* SrSiF6 (space group R-3): r2SCAN meta-GGA unit cell volume (hexagonal axes) 413.2 Å³, number of formula units Z 3, volume per atom 17.22 Å³
* SiO2 (space group P1, no. 1): PW91 unit cell volume 208.2 Å³, number of atoms in the cell 12
* Tm10In3Bi3 (space group P-62m, no. 189): r2SCAN meta-GGA unit cell volume 441.1 Å³, number of atoms in the cell 16, volume per atom 27.57 Å³
* SrCoO2F (space group P-1, no. 2): r2SCAN+U volume of the unit cell (40 atoms) 501.2 Å³, volume per atom 12.53 Å³